W2MoSn (space group P4/nmm) was studied in DFT (r2SCAN), where its unit-cell volume equals 139.0 Å³ and its number of atoms in the cell equals 8. Within DFT (r2SCAN), LaRhGa4Ge2 (space group R-3m, No. 166) is found to have a unit-cell volume (hexagonal axes) of 484.8 Å³ and a number of atoms in the cell of 24. Zn2GeSnAs4 (space group I-42m) was studied in DFT (r2SCAN), where its unit-cell volume equals 381.6 Å³ and its number of formula units Z equals 2. Within DFT-PBE, GeBi2SeTe3 (space group Imm2, No. 44) is found to have a unit-cell volume of 485.6 Å³ and a number of formula units Z of 2. Within DFT (r2SCAN), LaMg4Zn2 (space group P42/mnm, No. 136) is found to have a unit-cell volume of 315.1 Å³, a number of atoms in the cell of 14 and a volume per atom of 22.51 Å³. Within DFT-PBEsol, VSn2MoO8 (space group Imm2, No. 44) is found to have a unit-cell volume (Z = 2) of 273.2 Å³ and a volume per atom of 11.38 Å³. Ti4MnRh (space group P4/mmm, No. 123) was studied in DFT (r2SCAN), where its unit-cell volume equals 90.12 Å³ and its number of formula units Z equals 1. BaRuP (space group P4/nmm, No. 129) was studied in r2SCAN+rVV10, where its unit-cell volume equals 161.5 Å³, its number of formula units Z equals 2 and its volume per atom equals 26.92 Å³. LiCo2Ge (space group I4/mmm) was studied in OFR2, where its unit-cell volume equals 84.44 Å³ and its number of atoms in the cell equals 8. Within r2SCAN+rVV10, K3PaS8 (space group I-42m, No. 121) is found to have a unit-cell volume (24 atoms) of 651.1 Å³. rhombohedral LaOF (space group R-3m) was studied in DFT-PBE, where its unit-cell volume (hexagonal axes, 18 atoms) equals 294.9 Å³. Within MACE-MPA-0 (machine-learned potential), Ni7Li5 (space group Pmm2, No. 25) is found to have a unit-cell volume of 141.8 Å³ and a number of atoms in the cell of 12. Within r2SCAN+rVV10, TeSe (space group P3121, No. 152) is found to have a unit-cell volume (6 atoms) of 181.7 Å³. Nb15Al3Sn2 (space group P42/m, No. 84) was studied in DFT (r2SCAN), where its unit-cell volume equals 718.0 Å³, its number of atoms in the cell equals 40 and its volume per atom equals 17.95 Å³. Within DFT (LDA), Au4Ag4Ge (space group I4/mmm, No. 139) is found to have a unit-cell volume of 298.0 Å³ and a number of atoms in the cell of 18. AlGeTe (space group P-3m1) was studied in r2SCAN+D4, where its unit-cell volume equals 340.9 Å³ and its number of atoms in the cell equals 12. KAlPo2 (space group I4/mcm, No. 140) was studied in r2SCAN+rVV10, where its unit-cell volume (Z = 4) equals 545.3 Å³ and its volume per atom equals 34.08 Å³. PtSbTe (space group P213, No. 198) was studied in DFT (r2SCAN), where its unit-cell volume (12 atoms) equals 287.8 Å³ and its volume per atom equals 23.98 Å³. Within DFT (r2SCAN), RbBr3 (space group R-3m, No. 166) is found to have a unit-cell volume (hexagonal axes, 12 atoms) of 631.1 Å³. Within r2SCAN+rVV10, TaVSbTe6 (space group P3, No. 143) is found to have a unit-cell volume of 2087 Å³ and a number of atoms in the cell of 72. Within EAM (force field), ZrAu (space group P4/mmm) is found to have a unit-cell volume of 42.45 Å³ and a number of atoms in the cell of 2. Within PET-OMat-S (machine-learned potential), Ru2TiNiAl4 (space group P4mm, No. 99) is found to have a unit-cell volume (8 atoms) of 111.6 Å³. Within PET-OMat-S (machine-learned potential), Mo2Ag2NiAl3 (space group P4mm) is found to have a unit-cell volume (8 atoms) of 122.3 Å³. TiNbO4 (space group Imm2, No. 44) was studied in SevenNet-0 (machine-learned potential), where its unit-cell volume (12 atoms) equals 223.7 Å³.